Computed values

| crystal | symmetry | case | method | remark | result |
|---|---|---|---|---|---|
| ordered Mg0.2Zn0.8S0.6Te0.4 | R3m, No. 160 | (11-20) facet, 6.0 Å film | HSE06 hybrid DFT | - | valence band maximum below the vacuum level 6.22 eV |
| K2C4O2S2·2H2O | P2_1/c, No. 14 | - | r2SCAN + spin-orbit coupling | - | spin splitting ΔEVB 0.00 meV; valence-band spin-splitting strength αv 0.00 eV Å; conduction band spin-splitting energy 0.00 meV; spin-splitting coefficient αCB 0.00 eV Å |
| Y5Ru2Pt | I4/mcm, No. 140 | 99Ru Mössbauer spectroscopy | r2SCAN meta-GGA | - | Ru Mössbauer shift δ (w.r.t. Ru metal) 0.24 mm/s; Ru quadrupole coupling constant -0.15 mm/s; EFG tensor eigenvalue Vzz for Ru -1.87 ×10²¹ V/m²; electric field gradient asymmetry η at the ruthenium nucleus 0.28 |
| amorphous Ge10Se54Te36 | - | - | r2SCAN meta-GGA | a learned potential made the glass | static relative permittivity 19.224 |
| Bi2SeS2 | R-3m, No. 166 | - | r2SCAN+rVV10 | - | theoretical direct band gap 1.06 eV |
| bytízite (Cu3SbSe3) | - | interstitial H atom (H_i) | DD-RSH-CAM | - | trap level Et − Ev (+1/-1) 0.60 eV; trap depth Ec − Et (+1/-1) 0.99 eV |
| La3SnO6 | R-3, No. 148 | - | r2SCAN meta-GGA | - | m*_DOS (electrons) 8.0 mₑ; electron effective density of states (Nc) at room temperature 5.7e+20 per cm³; energy separation to the next conduction band 0.24 eV; hole mass 11 mₑ; hole density-of-states effective mass 11 mₑ; effective density of states in the valence band at room temperature 8.6e+20 per cm³ |
| C3H11AlOSi | C2/c | - | r2SCAN+rVV10 | - | EFG tensor eigenvalue Vzz for O -5.43 ×10²¹ V/m²; electric field gradient asymmetry η at the oxygen nucleus 0.87; O quadrupolar coupling constant CQ (absolute value) 3.36 MHz; highest pure quadrupole resonance frequency of oxygen 0.909 MHz |
| SrPt4As6 | C2/c | - | HSE06 + spin-orbit coupling | - | intrinsic thermopower along the most conductive direction at room temperature -558 μV/K; intrinsic thermopower along the most conductive direction at 600 K -312 μV/K; intrinsic thermopower along the most conductive direction at 900 K -236 μV/K; thermoelectric power of the undoped crystal along its second-best conducting axis at room temperature 44 μV/K; thermoelectric power of the undoped crystal along its second-best conducting axis at 600 K 48 μV/K; thermoelectric power of the undoped crystal along its second-best conducting axis at 900 K 26 μV/K |
| Al3NiTe4Br4 | P1, No. 1 | - | rev-vdW-DF2 | - | electronic DOS in a window of about ±0.4 eV centered on the Fermi energy 0.246 states/eV per atom; degree of spin polarisation around EF -2.71 %; maximum local spin moment 0.516 μB |
| Ta3B2S | P63/mmc | - | r2SCAN meta-GGA | - | electronic DOS at the Fermi energy 0.25 per eV per atom |
| ScRh4In3 | I4/mmm, No. 139 | - | r2SCAN meta-GGA | - | reflectance (λ = 450 nm) 45 %; reflectance (λ = 550 nm) 48 %; reflectance (λ = 633 nm) 48 %; reflectance (λ = 650 nm) 47 % |
| Ni3CrSe2S2 | Cmm2, No. 35 | - | r2SCAN + spin-orbit coupling | - | spin magnetisation 0.14 T |
| monoclinic dinitrogen tetraoxide | - | - | BSE on r2SCAN | - | oxygen K-edge XANES linear dichroic signal 6.61 Mb; BSE core-exciton binding energy of the first O K-edge peak 5.4 eV |
| Cs2Li2ZnF6 | R-3m | - | r2SCAN shifted to the HSE06 gap | - | no(589 nm) 1.48; real part of the refractive index for E ∥ c at 589 nm 1.50 |
| La2RhPd3Si4 | P-4m2, No. 115 | - | r2SCAN meta-GGA | - | compression modulus 131 GPa |